Simulation summary

orthorhombic RuTe2, temperature: 300; Boltzmann equation in r²SCAN; directionally averaged lattice thermal conductivity κL at 300 K from the r2SCAN phonon BTE 23.38 W/(m·K); worst-direction phonon thermal conductivity kph at 300 K (Boltzmann transport, r2SCAN) 21.11 W/(m·K); highest-to-lowest directional ratio of lattice thermal conductivity κl at 300 K obtained by solving the BTE with r2SCAN force constants 1.25; mean relative phonon linewidth at 300 K (BTE, r2SCAN) 0.20 %; off-diagonal share of the lattice thermal conductivity at 300 K from r2SCAN Boltzmann transport 0.17 %
Mg3HgTe4 (P-4m2), temperature: 300; Boltzmann equation in r²SCAN+rVV10; directionally averaged lattice thermal conductivity κL at 300 K from the r2SCAN phonon BTE 1.69 W/(m·K); worst-direction phonon thermal conductivity kph at 300 K (Boltzmann transport, r2SCAN) 0.91 W/(m·K); highest-to-lowest directional ratio of lattice thermal conductivity κl at 300 K obtained by solving the BTE with r2SCAN force constants 2.28; mean relative phonon linewidth at 300 K (dispersion-corrected r2SCAN) 2.9 %; off-diagonal share of the lattice thermal conductivity at 300 K from r2SCAN Boltzmann transport 3.84 %
SrAl13Bi3Sb10Te (P3m1), temperature: 300; Boltzmann equation in r²SCAN; directionally averaged lattice thermal conductivity κL at 300 K from the r2SCAN phonon BTE 12.53 W/(m·K); mean relative phonon linewidth at 300 K (BTE, r2SCAN) 0.34 %; off-diagonal share of the lattice thermal conductivity at 300 K from r2SCAN Boltzmann transport 1.82 %
Mg4TiN4 (Cmcm), temperature: 300; Boltzmann equation in r²SCAN; directionally averaged lattice thermal conductivity κL at 300 K from the r2SCAN phonon BTE 13.63 W/(m·K); worst-direction phonon thermal conductivity kph at 300 K (Boltzmann transport, r2SCAN) 11.91 W/(m·K); highest-to-lowest directional ratio of lattice thermal conductivity κl at 300 K obtained by solving the BTE with r2SCAN force constants 1.30; mean relative phonon linewidth at 300 K (BTE, r2SCAN) 1.59 %; off-diagonal share of the lattice thermal conductivity at 300 K from r2SCAN Boltzmann transport 4.50 %
Zn5Se4S (I-4), temperature: 300; Boltzmann equation in r²SCAN; directionally averaged lattice thermal conductivity κL at 300 K from the r2SCAN phonon BTE 15.63 W/(m·K); minimum over directions of the r2SCAN lattice thermal conductivity (LTC) at 300 K 15.2 W/(m·K); highest-to-lowest directional ratio of lattice thermal conductivity κl at 300 K obtained by solving the BTE with r2SCAN force constants 1.05; mean relative phonon linewidth at 300 K (BTE, r2SCAN) 1.18 %; off-diagonal share of the lattice thermal conductivity at 300 K from r2SCAN Boltzmann transport 1.04 %
BaLa2ZnTe5 (I4/mcm), temperature: 300; Boltzmann equation in r²SCAN; directionally averaged lattice thermal conductivity κL at 300 K from the r2SCAN phonon BTE 0.42 W/(m·K); worst-direction phonon thermal conductivity kph at 300 K (Boltzmann transport, r2SCAN) 0.35 W/(m·K); highest-to-lowest directional ratio of lattice thermal conductivity κl at 300 K obtained by solving the BTE with r2SCAN force constants 1.29; mean relative phonon linewidth at 300 K (BTE, r2SCAN) 7.32 %; off-diagonal share of the lattice thermal conductivity at 300 K from r2SCAN Boltzmann transport 40.49 %
BeGa2GeN4 (Pmn2_1), temperature: 300; Boltzmann equation in r²SCAN; directionally averaged lattice thermal conductivity κL at 300 K from the r2SCAN phonon BTE 67.09 W/(m·K); minimum over directions of the r2SCAN lattice thermal conductivity (LTC) at 300 K 61.3 W/(m·K); highest-to-lowest directional ratio of lattice thermal conductivity κl at 300 K obtained by solving the BTE with r2SCAN force constants 1.15; mean relative phonon linewidth at 300 K (BTE, r2SCAN) 0.29 %; off-diagonal share of the lattice thermal conductivity at 300 K from r2SCAN Boltzmann transport 0.24 %
Ga2SiTe (I-42d), temperature: 300; Boltzmann equation in r²SCAN+rVV10; directionally averaged lattice thermal conductivity κL at 300 K from the r2SCAN phonon BTE 12.26 W/(m·K); worst-direction phonon thermal conductivity kph at 300 K (Boltzmann transport, r2SCAN) 11.25 W/(m·K); highest-to-lowest directional ratio of lattice thermal conductivity κl at 300 K obtained by solving the BTE with r2SCAN force constants 1.13; mean relative phonon linewidth at 300 K (BTE, r2SCAN) 0.59 %; off-diagonal share of the lattice thermal conductivity at 300 K from r2SCAN Boltzmann transport 0.97 %